Computed values

According to r²SCAN, triclinic SrCa2CuF8 (space group #2) has a Sr root mean square displacement (1D RMSD) at 0 K of 0.040 Å, a Ca root mean square displacement (1D RMSD) at 0 K of 0.049 Å, a Cu root mean square displacement (1D RMSD) at 0 K of 0.047 Å and a F root mean square displacement (1D RMSD) at 0 K of 0.065 Å.
According to HSE06, BaTa3O8 (space group C2/m) (on the lattice of BaV3O8) has a theoretical band gap of 0.00 eV.
According to TM, rhombohedral CsI2Cl (space group #166) has an energy of mixing ΔE_mix (reference states: CsCl3 and CsI3, both in space group R-3m) of 124.5 meV/atom.
At the r2SCAN+U and HSE06 level, maricite sodium manganese orthophosphate shows a frequency of the strongest IR mode of 1053 cm^-1, a maximum IR mode intensity of 779 km/mol, a total infrared absorption intensity of 4274 km/mol and a frequency of the highest polar LO mode of 1143 cm^-1.
At the r2SCAN with spin–orbit coupling level, conduction electrons in CaCl2-type platinic oxide (remark: The undoped crystal's own electrons and holes change the coefficient by 10 μV/K or more up to 10¹⁸ per cm³ at 600 K and up to 10²⁰ at 900 K, and the second set's often at heavier doping and lower temperature too. Those values hang on the gap, and on giving electrons and holes the same relaxation time. r2SCAN usually makes a gap too narrow. HSE06 gives these bands a gap of 2.04 eV) shows a thermoelectric power (TEP) at 600 K with doping of 1e+18 per cubic centimetre of -641 μV/K, a thermoelectric power (TEP) at 600 K with doping of 1e+19 per cubic centimetre of -627 μV/K, a thermoelectric power (TEP) at 600 K with doping of 1e+20 per cubic centimetre of -432 μV/K and a thermoelectric power (TEP) at 600 K with doping of 1e+21 per cubic centimetre of -238 μV/K.
According to HSE06 with spin–orbit coupling, positive charge carriers (holes) in triclinic Sr4ZrN4 (space group #2) has a peak thermoelectric power factor per relaxation time at 300 K of 8.2 ×10¹⁰ W/(m K² s) and a peak thermoelectric power factor per relaxation time at 600 K of 13 ×10¹⁰ W/(m K² s).
According to r²SCAN, orthorhombic Er3Os (space group #62) has a L* of 77, a CIELAB a* (+ red, − green) of 0.00, a CIELAB yellow-blue coordinate b* of 1 and a chroma (C*_ab) of 1.
According to r²SCAN, triclinic CaGeO3 (calcium metagermanate) (space group #2) has an average Bader volume per Ca atom of 12.4 Å³, an average Bader volume per Ge atom of 7.8 Å³ and an average Bader volume per O atom of 15.8 Å³.
According to r2SCAN+rVV10, monoclinic KHICl (space group #6) has a modulus of the hydrogen nuclear quadrupole coupling e²Qq/h of 0.107 MHz, a highest NQR transition frequency for H of 0.081 MHz, an electric field gradient V_zz at I of 12.8 ×10²¹ V/m², an I-site field-gradient asymmetry parameter of 0.08, a modulus of the iodine nuclear quadrupole coupling e²Qq/h of 213 MHz and a highest NQR transition frequency for I of 63.8 MHz.
According to r²SCAN, largely disordered Sr3Al on amorphous HfSiO4 with 2 O/nm² between them (remark: a learned potential made the glass; this method failed its lab check) has an effective work function of 3.811 eV.
According to r²SCAN, orthorhombic Ti3Pd5 (space group #65) has a net magnetic moment μ of 0.00 μB/atom.
At the HSE06 with spin–orbit coupling level, InGaAs (In fraction 0.5625)/In0.5625Al0.4375As0.8125Sb0.1875 on InP(001) shows a CBO (In0.5625Al0.4375As0.8125Sb0.1875 relative to In0.5625Ga0.4375As) of 0.474 eV, a VBO (In0.5625Ga0.4375As relative to In0.5625Al0.4375As0.8125Sb0.1875) of -0.0473 eV, a theoretical band gap of In0.5625Ga0.4375As of 0.601 eV and a theoretical band gap of In0.5625Al0.4375As0.8125Sb0.1875 of 1.03 eV.